Within DFT-r2SCAN, BClEu2N2 (R-3m) is found to have a colour CIELAB (L*) of 44, a colour CIELAB (a*) of 7, a colour CIELAB (b*) of 9 and a colour CIELAB (C*) of 11.
YMg2CuAu4 (R-3m) was studied in DFT-r2SCAN, where its interband ε2 (0.5 eV) equals 70, its interband ε2 (0.75 eV) equals 42, its interband ε2 (1 eV) equals 43, its interband ε2 (1.25 eV) equals 36, its interband ε2 (1.5 eV) equals 29 and its interband ε2 (2 eV) equals 12.